Simulation summary

cubic Mn1 Pt6 Ru1 in Fm-3m / r²SCAN / total magnetic moment per atom: 0.00 μ_B/atom